Crystal & Space group & Method & Remark & Result \\
\hline
KAm2F8 & C2/m & r²SCAN & - & F 2p PDOS per atom integrated over occupied states 5.5; fluorine 2p band centre (filled states only, Fermi level at zero) -4.03 eV \\
YSbO4 & Cmmm & GGA-PBEsol & doubtful & static dielectric constant κ 14 \\